We ran hybrid DFT (HSE06) on a disordered solid solution of MgxZn1−xTe (x = 0.244) (F-43m) and found that its calculated band gap with SOC is 2.21 eV and its calculated bowing parameter b of the energy gap is 0.49 eV. We ran DFT (r2SCAN) on ScPtGaSi (Cmc21) and found that its calculated band gap with SOC is 0.00 eV. When monoclinic Mg2CoSn2 (P21/m) is calculated with DFT (r2SCAN), the calculated band gap with SOC is 0.00 eV. We ran DFT (r2SCAN) on monoclinic Ba4SrAu3 (Cc) and found that its calculated band gap with SOC is 0.00 eV. When NiSb2 (Pnnm) is calculated with DFT (r2SCAN), the calculated band gap with SOC is 0.00 eV. When tetragonal Ta3Mo2Au (P4/mmm) is calculated with DFT (r2SCAN), the calculated band gap with SOC is 0.00 eV. When a disordered solid solution of GaxP1−xN (x = 0.75) (P63mc) is calculated with hybrid DFT (HSE06) (remark: The cell didn't keep the structure that is given, since its atoms moved up to 1.6 Å from their sites, so its values are those of a distorted form), the calculated band gap with SOC is 1.49 eV. We ran DFT (r2SCAN) on orthorhombic Mo2Rh5Pt (Amm2) and found that its calculated band gap with SOC is 0.00 eV. We ran DFT (r2SCAN) on triclinic NiInHfS3 (P-1) and found that its calculated band gap with SOC is 0.00 eV. When monoclinic LaEuZnTaO6 (Pc) is calculated with hybrid DFT (HSE06), the calculated band gap with SOC is 1.90 eV. We ran hybrid DFT (HSE06) on tetragonal Bi3Ni18AsS16 (I4/mmm) and found that its calculated band gap with SOC is 0.00 eV. When orthorhombic Mg8In3Bi2 (Cmmm) is calculated with DFT (r2SCAN), the calculated band gap with SOC is 0.00 eV.